[r2SCAN] BaAg2SnS4 (space group I222): rate of change of band-gap energy with temperature at 300 K = -0.24 meV/K, ΔE_g(ZPR) = -96 meV, ΔE_g at 300 K relative to the static-lattice gap = -135 meV, thermal shift of the energy gap on going from 0 to 300 K = -39 meV, average electronic contribution to the dielectric constant = 6.00
[r2SCAN] Mg3Nb2O8 (space group C2/m): constant-volume temperature coefficient of the bandgap at 300 K = -0.82 meV/K, fixed-lattice el-ph contribution to ΔE_g(ZPR) = -786 meV, constant-volume vibrational band-gap renormalisation at 300 K = -907 meV
[r2SCAN] Cd2TeSe (space group I-42d): thermal expansion contribution to the band gap temperature coefficient at 300 K = -0.02 meV/K, band gap shift due to zero-point lattice expansion = -8 meV, band gap shift at 300 K due to zero-point and thermal lattice expansion = -9 meV
[r2SCAN] BaCaGa4O8 (space group Imm2): thermal expansion contribution to the band gap temperature coefficient at 300 K = -0.04 meV/K, band gap shift due to zero-point lattice expansion = -17 meV, band gap shift at 300 K due to zero-point and thermal lattice expansion = -24 meV